r²SCAN+U run on YCrSeO₆ in P3̄1c, for T = 300 K finished: a-axis phonon thermal conductivity κ_ph = 14 W/(m K), κ_ph ∥ b = 14 W/(m K), κ_ph ∥ c = 10 W/(m K)
hybrid DFT (HSE06) run on Y₂NBi in P4/nmm finished: lowest q = 0 optical phonon frequency ν_opt (minus sign if imaginary) = 51.11 cm-1
DFT (r2SCAN) run on KLiYF₅ in P2₁/c finished: distance between the nearest lithium and fluorine atoms = 1.81 Å, distance between the nearest yttrium and fluorine atoms = 2.20 Å, distance between the nearest potassium and fluorine atoms = 2.60 Å
r²SCAN+rVV10 run on K₂PtAs₂ in Cmcm finished: average on-site harmonic force constant for potassium = 30 N/m, average on-site harmonic force constant for platinum = 140 N/m, average on-site harmonic force constant for arsenic = 123 N/m
r²SCAN + SOC run on La₂ZnPdO₆ in P2₁/c, electron carriers finished: maximum S²σ/τ at 300 K = 15 ×10¹⁰ W/(m K² s), maximum S²σ/τ at 600 K = 37 ×10¹⁰ W/(m K² s), maximum S²σ/τ at 900 K = 50 ×10¹⁰ W/(m K² s)
r²SCAN+U+rVV10 run on CuNiF₂ in R3̄m finished: mean atoms-in-molecules (AIM) charge on Cu = 0.05 e, mean atoms-in-molecules (AIM) charge on Ni = 1.44 e, mean atoms-in-molecules (AIM) charge on F = -0.74 e
r²SCAN+rVV10 run on Ba2YMnS5 in Cmc21 finished: formation energy per atom = -2.02 eV atom⁻¹
DFT (PBEsol) run on HfTiGe₂O₈ in Cmmm finished: lowest q = 0 optical phonon frequency ν_opt (minus sign if imaginary) = 97.03 cm-1
SG4 run on KAcSeTe in R3m, (112̄0) facet, t_film = 4.6 Å finished: VBM depth below vacuum = 4.69 eV
r²SCAN+rVV10 run on AlTe in P3̄m1 finished: CBM effective mass = 0.41 m_0
DFT (r2SCAN) run on Y3Ir2Cu2Si4 in Immm finished: unscreened plasma frequency = 3.90 eV, root-mean-square Fermi velocity = 4.61 ×10⁵ m/s, ρλ = 15.8 ×10⁻¹⁶ Ω m², plasma frequency along the direction where it is lowest = 3.79 eV, max. plasma freq. = 4.05 eV, ρλ product along the best axis = 15.1 ×10⁻¹⁶ Ω m²
DFT (r2SCAN) run on Nb₂Cr₃Fe in R3̄m (remark: metallic, and in good metals electrons carry most of the heat) finished: K/G = 2.74, speed of sound (longitudinal) = 6.34 km s⁻¹, v_t = 3.14 km s⁻¹, average sound velocity = 3.53 km s⁻¹, θ_Debye = 438 K, glass limit of κ_lat = 1.2 W/(m K)
DFT (r2SCAN) run on TiNb₄Ir₅ in P4/mmm finished: 450 nm reflectance = 61 %, 550 nm reflectance = 57 %, 633 nm reflectance = 53 %, 650 nm reflectance = 52 %
DFT (r2SCAN) run on Zr₂Rh₂In in P4/mbm finished: bulk modulus B = 153 GPa
r²SCAN+rVV10 run on K₂GeAs₂ in Ibam finished: unsigned quadrupole coupling constant (QCC) of Ge = 3.57 MHz, highest-frequency Ge NQR line = 0.578 MHz, electric field gradient V_zz at As = -22.4 ×10²¹ V/m², As quadrupolar asymmetry parameter η_Q = 0.75, unsigned quadrupole coupling constant (QCC) of As = 168 MHz, highest-frequency As NQR line = 91.8 MHz
r²SCAN+rVV10 run on I-AuBr finished: formation energy per atom = -0.08 eV atom⁻¹ [lab value: AuBr (phase not stated): formation enthalpy = -3.4 kcal/mol (298 K)]
rev-vdW-DF2 run on VTi₂S₂Se₄ in P3m1, keeping the TaTi₂S₂Se₄ lattice finished: net magnetization = 0.08 μB/atom
OFR2 run on AuCu in Pm3̄m finished: electronic DOS in a window of about ±0.2 eV centered on the Fermi energy = 0.285 states/eV per atom, Fermi-surface average of v_F = 12.53 10⁵ m/s
DFT (r2SCAN) run on YNiRh in Imma finished: calculated bandgap energy = 0.00 eV
DFT (r2SCAN) run on RbGaH₂ in Pnma, for T = 300 K finished: lattice thermal conductivity along the a axis within a single 100 nm grain = 0.65 W/(m K), b-axis lattice thermal conductivity of a single 100 nm grain = 2.4 W/(m K), κ_L ∥ c (within one 100 nm grain) = 0.88 W/(m K)
r²SCAN+rVV10 run on antimony (0001) on a W-terminated tungsten carbide-type tungsten carbide (0001) substrate finished: ideal work of separation = 1.70 J m⁻², metal–substrate work of adhesion W_a (not exceeding 2σ_metal) = 0.60 J m⁻², θ_c = 0 degrees, interfacial spacing d = 2.42 Å
DFT (r2SCAN) run on Sn₂GeSi₅ in P3m1, biaxially strained by -0.8% in the (0001) plane finished: lowest q = 0 optical phonon frequency ν_opt (minus sign if imaginary) = 49.30 cm-1
r²SCAN with HSE06 band edges run on Sr₃Mg₂Cu₂As₄ in P3̄m1, Li-for-Sr substitution, 2c position, (x, y, z) = (0, 0, 0.27), growth chemical potentials minimizing the defect's E_form finished: formation energy at the VBM for charge state 0 = 0.67 eV, formation energy at the VBM for charge state -1 = 0.68 eV
SevenNet-l3i5+D3(BJ) (machine-learned potential) run on GaAsSiTe in P3m1 finished: G_Hill = 18.43 GPa, VRH-averaged elastic modulus E = 48.39 GPa, elastic stiffness c11 = 85.53 GPa, elastic stiffness c12 = 40.84 GPa, elastic stiffness c13 = 26.13 GPa, elastic stiffness c33 = 50.34 GPa
r²SCAN+rVV10 run on bcc sodium (111)/trigonal Co₂AlSi₂ (0001) junction finished: ideal work of separation = 1.39 J m⁻², shortest distance across the interface = 2.88 Å, contact potential = -2.45 eV
DFT (PBEsol) run on CoCu2 in P21/m (remark: not the ground state) finished: electronic DOS in a window of about ±0.4 eV centered on the Fermi energy = 1.385 states/eV per atom, maximum local spin moment = 0.928 Bohr magnetons
DFT (PBEsol) run on MgTi₄O₈ in F4̄3m finished: V/N = 11.4 Å³ per atom
DFT (r2SCAN) run on CsBrF2 in Pnnm, at 6 GPa (remark: without LO-TO splitting) finished: top zone-centre optical mode = 454 cm-1
DFT (r2SCAN) run on Ba₃Ru₄Ga₄ in I4̄3m finished: V/N = 22.6 Å³ per atom
BEEF-vdW run on Ca₂Zn₃Ga₄Sn in C222, In-for-Zn substitution (8-fold site), 1 out of 9 finished: electronic DOS in a window of about ±0.4 eV centered on the Fermi energy = 0.270 states/eV per atom
r²SCAN + SOC run on GeAs₂O₇ in P1̄, holes (remark: The holes are so heavy that they may hop rather than move in bands, which the calculation assumes) finished: S at carrier concentration 1e+18 cm⁻³ and T = 900 K = 810 μV/K, S at carrier concentration 1e+19 cm⁻³ and T = 900 K = 612 μV/K, S at carrier concentration 1e+20 cm⁻³ and T = 900 K = 413 μV/K, S at carrier concentration 1e+21 cm⁻³ and T = 900 K = 214 μV/K
DFT (PBEsol) run on KAg₂SbCl₆ in R3̄ finished: bulk modulus B = 15 GPa